Within mTASK, monoclinic LaYMo$_2$N$_6$ (Pm, no. 6) (ε_[001] = -2.4%, uniaxial) is found to have a calculated bandgap energy of 1.82 eV.
A two-dimensional crystal of SnZnS$_2$ (bilayer, one layer rotated by 180°, S directly above S) was studied in DFT (LDA), where its calculated bandgap energy equals 0.00 eV.
Within DFT-r2SCAN, trigonal Ti$_{10}$Sn$_6$B (P$\bar{3}$1m, no. 162) is found to have a calculated bandgap energy of 0.00 eV.
rhombohedral In$_2$PAs (R$\bar{3}$m, no. 166) was studied in WC, where its calculated bandgap energy equals 0.00 eV.
Within DFT-HSE06, monoclinic Sr(C$_3$HO$_4$N$_4$)$_2$·4H$_2$O (C2/c, no. 15) is found to have a calculated bandgap energy of 2.98 eV.
orthorhombic Rb$_2$Zn$_3$Se$_4$ (Ibam, no. 72) was studied in r2SCAN+rVV10, where its calculated bandgap energy equals 2.71 eV.
triclinic C$_{18}$H$_{13}$NO$_2$ (P$\bar{1}$, no. 2) was studied in DFT-HSE06, where its calculated bandgap energy equals 2.27 eV.
C₁₄H₁₄AgN₅O₂ (P2/c) was studied in DFT-HSE06, where its calculated bandgap energy equals 2.55 eV.
CdP2 (Pna21) was studied in DFT-HSE06, where its calculated bandgap energy equals 2.11 eV. As measured, CdP2 (phase not stated) has a band gap of 1.93 eV (approximate).
Within DFT-r2SCAN, cubic Yb$_2$TcH$_6$ (Fm$\bar{3}$m, no. 225) is found to have a calculated bandgap energy of 0.00 eV.
Within DFT-HSE06, triclinic C$_{18}$H$_{12}$Br$_2$F$_4$N$_2$ (P$\bar{1}$, no. 2) is found to have a calculated bandgap energy of 4.21 eV.
Within DFT-r2SCAN, hexagonal TaRhGa (P6$_3$/mmc, no. 194) is found to have a calculated bandgap energy of 0.00 eV.